Computed values

PbMoSbO<sub>4</sub> in P4<sub>2</sub>/m, No. 84 / r2SCAN+U+rVV10 / unit cell volume (Z = 4) 464.0 Å³ / volume per atom 16.57 Å³
MgLaLuSiO<sub>6</sub> in R3, No. 146 / DFT (PBEsol) / cell volume (hexagonal axes) 318.4 Å³ / number of atoms in the cell 30 / volume per atom 10.62 Å³
PZT 50/50 (Pb<sub>2</sub>ZrTiO<sub>6</sub>) in I4/m, No. 87 / DFT (PBE) / unit cell volume 268.6 Å³ / number of atoms in the cell 20
CsAgSiF<sub>6</sub> in P312, No. 149 / DFT (PBEsol) / volume of the unit cell (Z = 1) 170.1 Å³ / volume per atom 18.91 Å³
Y<sub>3</sub>Sc<sub>3</sub>C<sub>2</sub> in C2, No. 5 / r2SCAN meta-GGA / volume of the conventional unit cell 361.0 Å³ / number of formula units Z 2
Al<sub>3</sub>GaP<sub>3</sub>As in Cm, No. 8 / DFT (PBE) / conventional cell volume 344.2 Å³ / number of atoms in the cell 16
AlAg in P4/mmm, No. 123 / EAM (force field) / unit cell volume (Z = 1) 33.48 Å³
Ru<sub>3</sub>PtNiAl<sub>5</sub> in P4mm, No. 99 / MACE-MPA-0 (machine-learned potential) / cell volume V 134.6 Å³ / number of formula units Z 1 / volume per atom 13.46 Å³
Rh<sub>4</sub>As<sub>4</sub>SeS<sub>3</sub> in R3, No. 146 / HSE06 hybrid DFT / unit cell volume (hexagonal axes) 589.7 Å³ / number of formula units Z 3
InGa<sub>2</sub>AsSb<sub>2</sub> in Imm2, No. 44 / PET-OMat-S+D3(BJ) (machine-learned potential) / unit-cell volume 343.5 Å³ / number of atoms in the cell 12
CaZnO2 in P3m1 / MACE-MPA-0 (machine-learned potential) / unit cell volume 182.2 Å³ / number of atoms in the cell 12
La<sub>2</sub>GaZn<sub>2</sub>Ge in P-6m2, No. 187 / PET-OMat-S (machine-learned potential) / unit-cell volume 142.6 Å³ / number of formula units Z 1
Cs<sub>3</sub>BS<sub>3</sub> in P6<sub>3</sub>/m, No. 176 / r2SCAN meta-GGA / volume of the unit cell (14 atoms) 727.1 Å³ / volume per atom 51.94 Å³
ZrW<sub>2</sub>CrN<sub>2</sub> in P4mm, No. 99 / r2SCAN meta-GGA / cell volume (6 atoms) 72.02 Å³
Na<sub>2</sub>SnZrSe<sub>4</sub> in P2/m, No. 10 / HSE06 hybrid DFT / unit cell volume 199.8 Å³ / number of atoms in the cell 8
Sc<sub>3</sub>CoGa<sub>3</sub>Ge<sub>2</sub> in P-62m, No. 189 / DFT (PBEsol) / cell volume V 146.8 Å³ / number of formula units Z 1 / volume per atom 16.31 Å³